{"compound": "half-Heusler HfPdSn", "method": "r2SCAN meta-GGA", "maximum phonon wavenumber [cm-1]": 206, "frequency of the highest longitudinal optical (LO) mode at the Γ point [cm-1]": 206, "average phonon frequency [cm-1]": 141, "Debye temperature from the mean phonon frequency [K]": 270, "widest phononic band gap [cm-1]": 0, "ZPE [meV atom⁻¹]": 26.2}
{"compound": "Ce2MnN3", "space_group": "Immm", "method": "r2SCAN meta-GGA", "maximum phonon wavenumber [cm-1]": 793, "average phonon frequency [cm-1]": 296, "Debye temperature from the mean phonon frequency [K]": 568, "widest phononic band gap [cm-1]": 155, "ZPE [meV atom⁻¹]": 55.1, "specific heat capacity at constant volume cV (T = 298 K) [J/g·K]": 0.328}
{"compound": "erbium chloride (ErCl3)", "space_group": "C2/m", "method": "r2SCAN+rVV10", "maximum phonon wavenumber [cm-1]": 285, "frequency of the highest longitudinal optical (LO) mode at the Γ point [cm-1]": 282, "average phonon frequency [cm-1]": 157, "Debye temperature from the mean phonon frequency [K]": 301, "widest phononic band gap [cm-1]": 77, "ZPE [meV atom⁻¹]": 29.2}
{"compound": "CaNiAl9", "space_group": "P63/mmc", "method": "r2SCAN meta-GGA", "maximum phonon wavenumber [cm-1]": 366, "average phonon frequency [cm-1]": 227, "Debye temperature from the mean phonon frequency [K]": 435, "widest phononic band gap [cm-1]": 0, "ZPE [meV atom⁻¹]": 42.2, "specific heat capacity at constant volume cV (T = 298 K) [J/g·K]": 0.721}
{"compound": "CaY4Si3O13", "space_group": "P63", "method": "r2SCAN meta-GGA", "maximum phonon wavenumber [cm-1]": 1050, "average phonon frequency [cm-1]": 422, "Debye temperature from the mean phonon frequency [K]": 809, "widest phononic band gap [cm-1]": 271, "ZPE [meV atom⁻¹]": 78.4, "specific heat capacity at constant volume cV (T = 298 K) [J/g·K]": 0.540}
{"compound": "ordered Hf0.875Ti0.125O2", "space_group": "P-1", "method": "r2SCAN meta-GGA", "maximum phonon wavenumber [cm-1]": 808, "frequency of the highest longitudinal optical (LO) mode at the Γ point [cm-1]": 808, "average phonon frequency [cm-1]": 372, "Debye temperature from the mean phonon frequency [K]": 714, "widest phononic band gap [cm-1]": 0, "ZPE [meV atom⁻¹]": 69.2}
{"compound": "Fe3(PO4)2(OH)2", "space_group": "P21/c", "method": "r2SCAN+U", "maximum phonon wavenumber [cm-1]": 3496, "frequency of the highest longitudinal optical (LO) mode at the Γ point [cm-1]": 3496, "average phonon frequency [cm-1]": 606, "Debye temperature from the mean phonon frequency [K]": 1162, "widest phononic band gap [cm-1]": 2286, "ZPE [meV atom⁻¹]": 112.7}
{"compound": "silver aluminum telluride (AgAlTe2)", "space_group": "Pmn21", "method": "r2SCAN+rVV10", "maximum phonon wavenumber [cm-1]": 373, "frequency of the highest longitudinal optical (LO) mode at the Γ point [cm-1]": 373, "average phonon frequency [cm-1]": 140, "Debye temperature from the mean phonon frequency [K]": 268, "widest phononic band gap [cm-1]": 65, "ZPE [meV atom⁻¹]": 26.0}
{"compound": "ikunolite (Bi4S3)", "method": "r2SCAN+rVV10", "remark": "may be too low, without LO-TO splitting", "maximum phonon wavenumber [cm-1]": 247}
{"compound": "LiGdO2", "space_group": "Pnma", "method": "r2SCAN meta-GGA", "maximum phonon wavenumber [cm-1]": 684, "frequency of the highest longitudinal optical (LO) mode at the Γ point [cm-1]": 683, "average phonon frequency [cm-1]": 324, "Debye temperature from the mean phonon frequency [K]": 622, "widest phononic band gap [cm-1]": 0, "ZPE [meV atom⁻¹]": 60.3}
{"compound": "RaAc2PtO5", "space_group": "P4/mbm", "method": "r2SCAN meta-GGA", "maximum phonon wavenumber [cm-1]": 661, "average phonon frequency [cm-1]": 241, "Debye temperature from the mean phonon frequency [K]": 463, "widest phononic band gap [cm-1]": 113, "ZPE [meV atom⁻¹]": 44.9, "specific heat capacity at constant volume cV (T = 298 K) [J/g·K]": 0.203}
{"compound": "Sc6Ni7Al16", "space_group": "Fm-3m", "method": "r2SCAN meta-GGA", "maximum phonon wavenumber [cm-1]": 397, "average phonon frequency [cm-1]": 239, "Debye temperature from the mean phonon frequency [K]": 459, "widest phononic band gap [cm-1]": 18, "ZPE [meV atom⁻¹]": 44.5, "specific heat capacity at constant volume cV (T = 298 K) [J/g·K]": 0.577}